When In₇P₆Sb (space group R3m) is calculated with PBEsol (remark: without LO-TO splitting), the highest optical phonon frequency at Γ is 322 cm-1.
When the gallium aluminum nitride Ga₄AlN₅ (space group I-4) is calculated with r²SCAN (remark: without LO-TO splitting), the highest optical phonon frequency at Γ is 712 cm-1.
We ran PBEsol on chalcopyrite zinc tin nitride ((001) in-plane biaxial strain of -0.5%) (remark: without LO-TO splitting) and found that its highest optical phonon frequency at Γ is 644 cm-1.
We ran PBEsol on CuCNTe (space group R3m) (remark: without LO-TO splitting) and found that its highest optical phonon frequency at Γ is 2168 cm-1.